PBE predicts that MgHg<sub>4</sub>S<sub>5</sub> (I-4m2) has a unit cell volume of 528.4 Å³ and a number of atoms in the cell of 20.
r²SCAN+rVV10 gives NiBSb<sub>2</sub> (P2/m) a unit cell volume (Z = 12) of 871.2 Å³.
r2SCAN predicts that Hf<sub>5</sub>Fe<sub>4</sub>Zn (P4/mmm) has a unit cell volume (10 atoms) of 159.9 Å³.
r²SCAN+rVV10 gives KCuSe (Pnma) a unit cell volume of 315.2 Å³ and a number of formula units Z of 4.